Simulation summary

formula	symmetry	case	experiment	method	remark	bulk modulus B [GPa]
BaY2In3	P4/mmm	-	-	r2SCAN meta-GGA	-	46
Cr5N6	P63/mcm	-	-	r²SCAN+U	-	226
WFePd4	P4/mmm	-	-	r2SCAN meta-GGA	-	201
Ca2Ir2Zn3Sn	Cm	-	-	r2SCAN meta-GGA	-	61
Ba5P3	R-3m	-	-	r²SCAN+rVV10	-	12
Fe2Rh3Si	P2/m	-	-	r2SCAN meta-GGA	-	226
NiRh5Al4	P4/mmm	-	-	r2SCAN meta-GGA	-	218
ScNb2C3	Pnma	-	-	r2SCAN meta-GGA	-	266
rock-salt calcium telluride	Fm-3m	-	bulk modulus 41.8 GPa (rocksalt)	AM05	-	38
MnSiAl2	I4/mmm	-	-	MACE-MPA-0 (machine-learned potential)	-	110
hafnium carbodiimide (Hf(CN2)2)	Pbcn	-	-	r2SCAN meta-GGA	-	57
Sr3CuMnO6	C2/c	-	-	r²SCAN+U	-	112
strontium hydride iodide (SrHI)	P4/nmm	-	-	r²SCAN+rVV10	-	22
beta-Y2Si2O7	C2/m	-	Y2Si2O7 (γ, P21/c): bulk modulus 112 GPa (ceramic)	MACE-MPA-0 (machine-learned potential)	-	133
MgPd8	I4/mmm	-	-	r2SCAN meta-GGA	-	168
FeRu5Al4	P4/mmm	-	-	r2SCAN meta-GGA	-	224
Rh3Ni5	I-4m2	-	-	r2SCAN meta-GGA	doubtful	223
MnCo3Al2Ga2	P4mm	2 + 2 superlattice	-	PET-OMat-S (machine-learned potential)	-	157
ordered AlAs0.625Sb0.375	R3m	-	-	PET-OMAD-S (machine-learned potential)	-	60
ordered HgS0.75Se0.25	Pmm2	-	-	DFT (PBEsol)	-	58
Ba2IrScO6	Fm-3m	-	-	DFT (PBEsol)	-	162
ErZnAsO	P4/nmm	-	-	r2SCAN meta-GGA	-	87
Ca3Fe2O6	I4/mmm	-	-	r²SCAN+U	-	133
diruthenium phosphide (Ru2P)	Pnma	-	-	r2SCAN meta-GGA	-	255
Cs3PS3	R3m	-	-	DFT (PBEsol)	-	15
chalcopyrite magnesium silicon phosphide	I-42d	-	-	r2SCAN meta-GGA	-	80
Al3CrO6	R3	-	-	r²SCAN+U	-	250
BiSb3S6	P21/m	-	-	r²SCAN+rVV10	-	34
ordered InP0.8Sb0.2	Imm2	-	-	DFT (PBEsol)	-	60
LaAg2Au2	Immm	-	-	DFT (PBEsol)	-	100
Ca4Hf4O11	Pm	-	-	r2SCAN meta-GGA	-	148
Y4SnAsTe2	P2/m	-	-	r²SCAN+rVV10	-	67